Calculated properties

r²SCAN run on MnPdAs6 (space group C2/m) finished: cell volume = 635.8 Å³, number of atoms in the cell = 32
r²SCAN+rVV10 run on HgBaO2 (space group Pnnm) finished: cell volume (Z = 2) = 164.2 Å³
SevenNet-l3i5 (machine-learned potential) run on Ni8B3C (space group P422) finished: cell volume (Z = 1) = 104.4 Å³
r²SCAN+rVV10 run on AuSr2 (space group C2/m) finished: cell volume (12 atoms) = 449.5 Å³
rVV10 run on PbMnCl6 (space group Pmma) finished: cell volume (Z = 2) = 427.0 Å³
WC run on BaY (space group P63/mmc) finished: cell volume = 157.8 Å³, number of formula units Z = 2
DFT-LDA run on Na2Se3 (space group Cmc21) finished: cell volume = 455.1 Å³, number of atoms in the cell = 20
PET-OMAD-S (machine-learned potential) run on AlCuIrTa (space group F-43m) finished: cell volume = 231.4 Å³, number of formula units Z = 4
rVV10 run on AlBN2 (space group C2/m) finished: cell volume = 183.9 Å³, number of atoms in the cell = 16
r²SCAN+U run on FeZn3O4 (space group Pmn2_1) finished: cell volume (Z = 2) = 192.5 Å³
r²SCAN run on Hf7B6CN2 (space group Cmmm) finished: cell volume = 365.1 Å³, number of formula units Z = 2, volume per atom = 11.41 Å³
GGA-PBEsol run on Sn2SiGeO8 (space group Pmmn) finished: cell volume = 249.6 Å³, number of formula units Z = 2, volume per atom = 10.40 Å³
r²SCAN+rVV10 run on GdSb17As6TeS35 (space group P1) finished: cell volume = 1483 Å³, number of atoms in the cell = 60, volume per atom = 24.71 Å³
r²SCAN run on barium azide (space group I422) finished: cell volume (14 atoms) = 240.2 Å³
revTPSS run on FeCoB (space group P4/mbm) finished: cell volume (12 atoms) = 103.1 Å³
SevenNet-0 (machine-learned potential) run on ordered InGa0.5Al0.5Se3 (space group P-6m2) finished: cell volume (10 atoms) = 254.2 Å³
r²SCAN run on Ni11O12 (space group P-3m1) finished: cell volume = 211.6 Å³, number of atoms in the cell = 23
SevenNet-l3i5 (machine-learned potential) run on Hf2GeN (space group P6_3/mmc) finished: cell volume (Z = 2) = 121.3 Å³
PET-OMat-S (machine-learned potential) run on Sr2CoGe (space group R3m) finished: cell volume (hexagonal axes) = 377.0 Å³, number of atoms in the cell = 12
SevenNet-l3i5 (machine-learned potential) run on Ga2In3P4As (space group R3m) finished: cell volume (hexagonal axes) = 744.4 Å³, number of formula units Z = 3, volume per atom = 24.81 Å³
SevenNet-l3i5 (machine-learned potential) run on Al2Co2AuFeTi2 (space group P-4m2) (remark: doubtful: it relaxed to a cell whose proportions differ from the given one's by over 8%) finished: cell volume (Z = 1) = 106.6 Å³
PET-MAD-S 1.6+D3(BJ) (machine-learned potential) run on TeAsCl (space group P3m1) finished: cell volume (Z = 1) = 80.20 Å³
GGA-PBEsol run on Sr2SnRuO6 (space group C2/m) finished: cell volume = 252.9 Å³, number of formula units Z = 2
GGA-PBE run on BaFCl (space group P4/nmm) finished: cell volume (6 atoms) = 144.6 Å³